Task: estimate the HSE06 with spin–orbit coupling result for holes in CaIn2P2 [R-3m].
Answer: Seebeck coefficient (1e+18 cm⁻³ doping, 600 K) 455 μV K⁻¹, Seebeck coefficient (1e+19 cm⁻³ doping, 600 K) 261 μV K⁻¹ and Seebeck coefficient (1e+20 cm⁻³ doping, 600 K) 98 μV K⁻¹

Task: estimate the Boltzmann equation in PET-OMat, on a structure that the potential relaxed and DFT didn't result for Ni3BaK2O6 [P-1] (temperature: 300).
Answer: average κL at 300 K (MLIP, BTE) 1.86 W/m·K, average isotopically pure lattice thermal conductivity at 300 K (BTE, machine-learning potential) 1.86 W/m·K, mean ratio of phonon linewidth to phonon frequency at 300 K from the Boltzmann equation with MLIP force constants 4.64 %, κC/(κP + κC) at 300 K (phonon BTE, ML potential) 27.59 %, four-phonon scattering rate normalized to the total rate for heat-carrying phonons at 300 K (BTE with MLP force constants) 6.2 % and cutoff MFP giving half of the total lattice thermal conductivity at 300 K by the BTE with a machine-learned force field 11.7 nm